geikielite (magnesium metatitanate)
functional: PET-OMat-S (machine-learned potential)
unit cell volume (hexagonal axes, Z = 6): 316.5 Å³
volume per atom: 10.55 Å³

ThGeS4 (P2_1/c)
functional: r2SCAN+rVV10
unit cell volume: 592.6 Å³
number of atoms in the cell: 24
volume per atom: 24.69 Å³

Nb3S4 (P63/m)
functional: r2SCAN+rVV10
unit cell volume (14 atoms): 269.6 Å³

Ra2VO2N2H (Pnma)
functional: r2SCAN+D4
unit cell volume: 528.0 Å³
number of formula units Z: 4

rock salt tin(II) telluride
functional: PET-OMat-S (machine-learned potential)
unit cell volume (Z = 4): 262.7 Å³

CSi2 (P2/m)
functional: HSE06
unit cell volume: 153.4 Å³
number of atoms in the cell: 12

ZrSi2-type hafnium digermanide
functional: PET-OMat-S (machine-learned potential)
unit cell volume: 217.2 Å³
number of formula units Z: 4

Ba3Fe3N5 (P-1)
functional: r²SCAN
unit cell volume (Z = 2): 372.0 Å³

NaCrVF6 (P4_2nm)
functional: r²SCAN
unit cell volume (Z = 2): 219.2 Å³

GaS (gallium(II) sulfide) (P-6m2)
functional: LDA
unit cell volume: 164.4 Å³
number of formula units Z: 4

Sc2InN3 (C2/m)
functional: PBE
unit cell volume (Z = 4): 289.3 Å³

Cu4Ge (I4/m)
functional: r²SCAN
unit cell volume (10 atoms): 121.2 Å³

LiNiUS3 (P2_1/m)
functional: r²SCAN
unit cell volume (12 atoms): 223.7 Å³

CdHg2Zn2Te5 (I-4m2)
functional: HSE06
unit cell volume: 654.1 Å³
number of atoms in the cell: 20

HfFeRhSn (F-43m)
functional: r²SCAN
unit cell volume: 259.2 Å³
number of formula units Z: 4

post-perovskite manganese metagermanate
functional: CHGNet 0.3.0 (machine-learned potential)
remark: not the ground state
unit cell volume (Z = 4): 201.4 Å³
volume per atom: 10.07 Å³

SrAgZn2In (Imm2)
functional: MACE-MPA-0 (machine-learned potential)
unit cell volume (10 atoms): 235.1 Å³

Ni2IrZn3 (P-3m1)
functional: r²SCAN
unit cell volume: 148.0 Å³
number of atoms in the cell: 12

CsCl-type thallium(I) bromide (Pm-3m)
functional: HSE06
unit cell volume: 65.64 Å³
number of atoms in the cell: 2
volume per atom: 32.82 Å³

AlBO3 (aluminum orthoborate) (I-4m2)
functional: PBE
unit cell volume: 75.40 Å³
number of atoms in the cell: 10

rock-salt AgCl (Fm-3m)
functional: PBEsol
unit cell volume (Z = 4): 161.4 Å³
volume per atom: 20.17 Å³

hcp cesium
functional: PBE+D4
unit cell volume (2 atoms): 237.2 Å³

SmAuBi2 (P4/nmm)
functional: r2SCAN+rVV10
unit cell volume: 210.2 Å³
number of formula units Z: 2
volume per atom: 26.27 Å³

In3BS3 (P2_1/m)
functional: r²SCAN
unit cell volume: 376.7 Å³
number of formula units Z: 2

ScIn2N3 (P-3m1)
functional: PBEsol
unit cell volume (Z = 1): 72.63 Å³

CaLaY2C8 (Imma)
functional: PBEsol
unit cell volume: 701.9 Å³
number of formula units Z: 4

K3WO3(PO4) (C2/m)
functional: r²SCAN
unit cell volume (Z = 4): 743.0 Å³
volume per atom: 15.48 Å³

Y4BiTe3 (Cmmm)
functional: PBEsol
unit cell volume: 456.6 Å³
number of formula units Z: 2

SnReSe4 (P-3m1)
functional: PBE+D3(BJ)
unit cell volume (12 atoms): 266.8 Å³
volume per atom: 22.23 Å³

VCrMn2 (P4/mmm)
functional: r²SCAN
unit cell volume (Z = 1): 55.36 Å³

LiAgHgSiTe4 (Pc)
functional: SevenNet-l3i5 (machine-learned potential)
unit cell volume (16 atoms): 510.9 Å³
volume per atom: 31.93 Å³

CoNi5 (Amm2)
functional: EAM (force field)
unit cell volume (12 atoms): 132.1 Å³
volume per atom: 11.00 Å³